V2O3 (space group Ibca) by r2SCAN+U → E_f -2.52 eV per atom [measured: V2O3 (R-3c): formation enthalpy = -290 kcal/mol (298 K)]
scheelite-type sodium pertechnetate, free carriers (electrons) by HSE06 with spin–orbit coupling → S (300 K, doping 1e+18 cm⁻³) -622 uV/K, S (300 K, doping 1e+19 cm⁻³) -424 uV/K, S (300 K, doping 1e+20 cm⁻³) -232 uV/K, S (300 K, doping 1e+21 cm⁻³) -74 uV/K
BL MgAl₂S₄ by r2SCAN+rVV10 → out-of-plane interlayer force constant per unit area 43.3 GPa/nm, shear stiffness Ks 12.0 GPa/nm, z_min(upper-layer nuclei) − z_max(lower-layer nuclei) 3.25 Å
La3Au2In3 (space group P-62m) by r²SCAN → mean Bader charge on lanthanum atoms 1.46 e, mean Bader charge on gold atoms -1.39 e, mean Bader charge on indium atoms -0.53 e